Compound	Symmetry	Theory	Result
monoclinic PaK3F7	Cm	r2SCAN	Pa-site μ_spin magnitude (incl. SOC) 0.72 μ_B; net spin moment with SOC 0.94 μB per formula unit
monoclinic PuCoRbCl6	C2	r2SCAN+U+rVV10	Co-site μ_spin magnitude (incl. SOC) 2.68 μ_B; Pu-site μ_spin magnitude (incl. SOC) 4.54 μ_B; net spin moment with SOC 1.86 μB per formula unit
rhombohedral FeBi2SrO6	R3	r2SCAN+U	Fe-site μ_spin magnitude (incl. SOC) 3.96 μ_B; net spin moment with SOC 4.01 μB per formula unit
V6CoPt	Pm-3	r2SCAN	Co-site μ_spin magnitude (incl. SOC) 0.98 μ_B; net spin moment with SOC 0.79 μB per formula unit
monoclinic Ti4PuCa3O12	Pm	r2SCAN+U	Pu-site μ_spin magnitude (incl. SOC) 4.21 μ_B; Ti-site μ_spin magnitude (incl. SOC) 0.21 μ_B; net spin moment with SOC 5.84 μB per formula unit
rhombohedral Nb8Zr3Hf	R3m	r2SCAN	Zr-site μ_spin magnitude (incl. SOC) 0.17 μ_B; net spin moment with SOC 1.78 μB per formula unit
RbPuVCl6	P-31c	r2SCAN+U	Pu-site μ_spin magnitude (incl. SOC) 4.56 μ_B; V-site μ_spin magnitude (incl. SOC) 2.51 μ_B
tetragonal ZnRu2U	P4/mmm	r2SCAN	U-site μ_spin magnitude (incl. SOC) 0.00 μ_B; Ru-site μ_spin magnitude (incl. SOC) 0.00 μ_B; net spin moment with SOC 0.00 μB per formula unit
orthorhombic TaGd3O7	Pnma	r2SCAN	Gd-site μ_spin magnitude (incl. SOC) 6.83 μ_B
Na3Bi3USe8	R-3m	r2SCAN+rVV10	U-site μ_spin magnitude (incl. SOC) 1.82 μ_B
MgNi4Au	F-43m	r2SCAN	Ni-site μ_spin magnitude (incl. SOC) 0.50 μ_B; net spin moment with SOC 1.79 μB per formula unit
orthorhombic NpAuCsS3	Cmcm	r2SCAN+rVV10	Np-site μ_spin magnitude (incl. SOC) 2.84 μ_B; net spin moment with SOC 2.88 μB per formula unit
orthorhombic Ir3Ni	Pmmm	r2SCAN	Ni-site μ_spin magnitude (incl. SOC) 0.27 μ_B
Cs2PtNpO6	I4/mmm	r2SCAN	Pt-site μ_spin magnitude (incl. SOC) 0.50 μ_B; Np-site μ_spin magnitude (incl. SOC) 0.79 μ_B
tetragonal Pt6PdCr	P4/mmm	r2SCAN	Cr-site μ_spin magnitude (incl. SOC) 3.02 μ_B
orthorhombic CuRhCoHf	Pmmm	r2SCAN	Hf-site μ_spin magnitude (incl. SOC) 0.15 μ_B; Co-site μ_spin magnitude (incl. SOC) 1.19 μ_B; net spin moment with SOC 0.84 μB per formula unit
tetragonal MnCu2SiTe4	I-42m	r2SCAN+rVV10	Mn-site μ_spin magnitude (incl. SOC) 4.33 μ_B
monoclinic MnBaTlCl5	C2/c	r2SCAN+U+rVV10	Mn-site μ_spin magnitude (incl. SOC) 4.35 μ_B
rhombohedral PuCsSe2	R-3m	r2SCAN+rVV10	Pu-site μ_spin magnitude (incl. SOC) 4.66 μ_B; net spin moment with SOC 4.85 μB per formula unit
HgPd4F12	I4/mmm	r2SCAN	Pd-site μ_spin magnitude (incl. SOC) 0.88 μ_B
orthorhombic PtNi	Pmmm	r2SCAN	Ni-site μ_spin magnitude (incl. SOC) 0.92 μ_B; Pt-site μ_spin magnitude (incl. SOC) 0.35 μ_B; net spin moment with SOC 1.19 μB per formula unit
orthorhombic Np2ZnCaO8	Cmmm	r2SCAN	Np-site μ_spin magnitude (incl. SOC) 0.86 μ_B